With r²SCAN+rVV10, we obtain for Cmce Ga(111) on Fm-3m GeTe(110) (remark: this method failed a lab check: work of separation) a work of separation of 0.96 J/m².
Calculations on Pnma BaCO3(001) on 4H SiC(0001)A with r²SCAN+rVV10 yield a work of separation of 1.66 J/m², a shortest distance across of 1.81 Å and an interface dipole of -3.70 eV.
Calculations on Pa-3 MgTe2(100) on F-43m CuI(110) with r²SCAN+rVV10 yield a work of separation of 0.273 J/m², a shortest distance across of 2.53 Å and an interface dipole of -0.00766 eV.
With r²SCAN+rVV10, we obtain for Mo(110) on CaMoO4(001) (scheelite structure) (remark: this method failed a lab check: a work of adhesion's change between two substrates) a work of separation of 1.60 J/m², a work of adhesion (at most twice the metal's surface energy) of 1.60 J/m² and a contact angle of 122 degrees.
With r²SCAN+rVV10, we obtain for Bi₂Te₂Se(0001) deposited on hexagonal MoTe₂(0001) a work of separation of 0.278 J/m², a shortest distance across of 3.80 Å and an interface dipole of 0.0212 eV.
With r²SCAN+rVV10, we obtain for MoGe₂(001) deposited on Ti₂C(111) a work of separation of 4.44 J/m², a shortest distance across of 2.02 Å and a contact potential of -0.771 eV.
Calculations on Al(100) deposited on AlInP₂(001) [zincblende (100)], coincidence cell 4 with r²SCAN+rVV10 (remark: this method failed a lab check: work of separation) yield a work of separation of 1.19 J/m².
Calculations on Tb(0001) deposited on triclinic HfZrO₄(110) [baddeleyite (110)] with r²SCAN+rVV10 (remark: this method failed a lab check: work of separation) yield a work of separation of 1.98 J/m².
Calculations on InAs(110) deposited on SrCN₂(112̄0) with r²SCAN+rVV10 yield a work of separation of 0.772 J/m², a shortest distance across of 2.28 Å and an interface dipole of 1.79 eV.
With r²SCAN+rVV10, we obtain for ZnSb₂O₆(101) deposited on BeS(110) a work of separation of 1.26 J/m², a shortest distance across of 1.58 Å and an interface dipole of -0.01 eV.
Calculations on NbPd₃(101) deposited on BaAg₅(101̄0) with r²SCAN+rVV10 yield a work of separation of 3.04 J/m², a shortest distance across of 2.63 Å and a contact potential of 0.39 eV.
Calculations on LiI(100) deposited on SnO₂(100), coincidence cell 3 with r²SCAN+rVV10 yield a work of separation of 0.501 J/m², a shortest distance across of 1.86 Å and an interface dipole of -0.662 eV.